Calculated properties

Crystal  Symmetry  Method  Remark  Result
Tl₃NdTm₂Se₆  C2/m  r2SCAN+rVV10  4f levels left out  energy above the hull (EAH) 4 meV atom⁻¹; crystal density 7.60 g/cm3; E_form (SOC) -1.555 eV atom⁻¹
LaMg₃As₃  Pnma  DFT (r2SCAN)  -  lanthanum electric field gradient (V_zz) 5.10 ×10²¹ V/m²; asymmetry parameter of the electric field gradient at La 0.72; La quadrupolar coupling constant C_Q (absolute value) 25.4 MHz; max. NQR freq. (La) 5.14 MHz
Mg3GeSe4  P4/nmm  r2SCAN+rVV10 with the gap of HSE06, with independent particles  -  extinction coefficient k of the film at 193 nm 2.17; Re(ñ) of the film at 193 nm 2.31
KTlH₂Cl₄  I422  vdW-DF2  -  formation energy from the elements -1.24 eV atom⁻¹